Simulation summary

According to r²SCAN, Ti$_{4}$CoGe (titanium cobalt germanide) (P4/mcc, No. 124) has a unit cell volume (Z = 2) of 187.3 Å³.

According to r²SCAN, Ba$_{2}$SeTe (R$\bar{3}$m, No. 166) has a unit cell volume (hexagonal axes) of 482.4 Å³ and a number of formula units Z of 3.

At the r²SCAN level, the Lu-Mn compound LuMn$_{2}$ (Cmcm, No. 63) shows a unit cell volume of 452.6 Å³ and a number of formula units Z of 8.

At the r²SCAN+rVV10 level, AgSb15Si16Te48 (R3) shows a unit cell volume (hexagonal axes, 240 atoms) of 7670 Å³.

According to r²SCAN, the Y-Pd-Zn compound YPd$_{2}$Zn$_{4}$ (P4$_{2}$/mnm, No. 136) has a unit cell volume (14 atoms) of 232.1 Å³.

At the r²SCAN+rVV10 level, Cs$_{2}$Sn$_{2}$Te$_{3}$ (cesium tin telluride) (I2$_{1}$3, No. 199) shows a unit cell volume of 1508 Å³ and a number of formula units Z of 4.

According to GGA-PBEsol, Sc$_{2}$GaN$_{3}$ (scandium gallium nitride) (P3m1, No. 156) has a unit cell volume (12 atoms) of 158.3 Å³.

According to WC, Na$_{2}$CdSiSe$_{4}$ (I$\bar{4}$2m, No. 121) has a unit cell volume (Z = 2) of 444.1 Å³.

At the r²SCAN level, W$_{3}$SiGe$_{5}$ (C2, No. 5) shows a unit cell volume of 265.9 Å³, a number of atoms in the cell of 18 and a volume per atom of 14.77 Å³.

According to r²SCAN, Ta3Ge4Si2 (C222) has a unit cell volume of 279.0 Å³ and a number of atoms in the cell of 18.

At the GGA-PBEsol level, HfTiMo$_{2}$Si$_{4}$ (hafnium titanium molybdenum silicide) (Pmm2, No. 25) shows a unit cell volume of 121.1 Å³ and a number of formula units Z of 1.

At the PET-OMat-S (machine-learned potential) level, westerveldite (FeAs) (remark: not the ground state) shows a unit cell volume (Z = 4) of 106.9 Å³.